Computed values

| crystal | space group | case | theory | result |
|---|---|---|---|---|
| Chevrel-phase ErMo6Se8 | - | - | r2SCAN meta-GGA | average Bader volume of Er 16.6 Å^3; average Bader volume of Mo 14.1 Å^3; average Bader volume of Se 25.6 Å^3 |
| CaLaBiO | P4/nmm | - | r²SCAN+rVV10 | interband ε2 at 3 eV 17; interband ε2 at 5 eV 6.2 |
| Cu7RuV8O32 | P1 | - | r²SCAN+U+rVV10 | calculated band gap Eg 0.09 eV |
| CaYO(BO3) | Pnma | at 300 K | r2SCAN meta-GGA | cubic anharmonic force as a percentage of the harmonic force at classical thermal displacements 13; 4ph percentage of the scattering rate of heat-carrying modes 11; 100 × κC/(κP + κC) 8 |